Computed values

MgCd2Te3 in #9, (010) facet, terminated by MgCdTe2 over MgCdTe2, from the bulk band edges
functional: r²SCAN+rVV10
surface electron affinity: 3.96 eV

RhSn on α-Ga2O3(11-20)
functional: r²SCAN with HSE06 band edges
remark: this method failed its lab check
electron barrier: 0.70 eV
hole barrier: 3.93 eV

Sc2Co3Cu4 in #69
functional: r²SCAN
volume: 13.3 Å³/atom

Y6GaBi2 in #189, (10-10) facet, terminated by Y over Bi
functional: r²SCAN+rVV10
moment within spheres of topmost atoms (Y): 0.51 μB

KLaAg6Sc3SbO12 in #149
functional: r²SCAN
volume: 15.4 Å³/atom

AlGa2N3 in #36, in the AlIn2N3 lattice
functional: GGA-PBEsol
lowest optical phonon at the zone centre (negative if imaginary): 145.1 cm⁻¹

SrSmCuS3 in #62, (100) facet, terminated by S over Sm and S, from the bulk band edges
functional: HSE06
remark: 4f levels left out
surface ionization energy: 5.85 eV

Au3Si in #59
functional: r²SCAN
permittivity at 633 nm (ε1): -17
permittivity at 633 nm (ε2): 21

In2Te5 in #87
functional: r²SCAN + spin-orbit coupling
remark: The undoped crystal's own electrons and holes change the coefficient by 10 μV/K or more up to 10¹⁸ per cm³ at 900 K, and the second set's often at heavier doping and lower temperature too. Those values hang on the gap, and on giving electrons and holes the same relaxation time. r2SCAN usually makes a gap too narrow. HSE06 gives these bands a gap of 1.45 eV
undoped Seebeck coefficient with scattering by density of states (600 K): -749 μV/K
undoped Seebeck coefficient with scattering by density of states (900 K): -486 μV/K

ErCoIn5 in #123
functional: r²SCAN
remark: metallic, and in good metals electrons carry most of the heat
bulk over shear modulus: 1.96
longitudinal sound speed: 3.89 km/s
transverse sound speed: 2.14 km/s
mean sound speed: 2.39 km/s
Debye temperature: 255 K
minimum lattice thermal conductivity: 0.58 W/(m K)

ordered Ga0.8In0.2 in #12
functional: PET-OMat-S (machine-learned potential)
shear modulus (Hill average): 5.96 GPa
Young's modulus (Hill average): 17.13 GPa
Poisson's ratio (Hill average): 0.436
longitudinal speed of sound in a polycrystal: 2.960 km/s
transverse speed of sound in a polycrystal: 0.999 km/s
elastic Debye temperature: 120.9 K

Al5Bi2AsSb2 in R3m
functional: GGA-PBEsol
lowest optical phonon at the zone centre (negative if imaginary): 28.23 cm⁻¹

amorphous As28S51Se21
functional: r²SCAN+rVV10
remark: a learned potential made the glass
density: 3.25 g/cm³

BeAg2F4 in I-42m
functional: r²SCAN
volume: 13.7 Å³/atom

C10H16O5 in #1, at p = 1 GPa
functional: rVV10
change in volume: -5.777 %

MgHfIn2 in #123
functional: r²SCAN
permittivity at 633 nm (ε1): 3.5
permittivity at 633 nm (ε2): 26

NaIn3Cl4 in Pmn21
functional: r²SCAN+rVV10
formation energy: -1.19 eV/atom

La3In5S12 in #230
functional: r²SCAN+rVV10
vibrational free energy (50 K): 34 meV/atom
vibrational free energy (100 K): 30 meV/atom
vibrational free energy (200 K): 11 meV/atom
vibrational free energy (298 K): -18 meV/atom
vibrational free energy (600 K): -150 meV/atom
vibrational free energy (1000 K): -384 meV/atom

Na2Tl2P2S6 in #12
functional: r²SCAN+rVV10
formation energy: -0.74 eV/atom

AgInAt4 in #82, -1.6% (001) biaxial strain
functional: GGA-PBEsol
remark: doubtful
mean electronic relative permittivity: 6.650
long-wavelength refractive index (mean over directions): 2.579

LiTl2RhBr6 in P-3m1
functional: r²SCAN+rVV10
energy above hull: 4 meV/atom
cohesive energy: 3.06 eV/atom
density: 5.95 g/cm³
formation energy with spin-orbit coupling: -0.916 eV/atom

PdTe2 in #164, tin dissolved at low concentration
functional: r²SCAN+rVV10
remark: it replaces Te; with a chemical potential of -0.3 eV for the replaced atom
heat of solution from its element: -0.36 eV

TiW7 in #123, (100) facet
functional: r²SCAN
surface energy: 3.38 J/m2

Ta2MoWS3Se5 in #8
functional: vdW-DF-C09
density of states within about 0.4 eV of the Fermi level: 0.352 states/eV per atom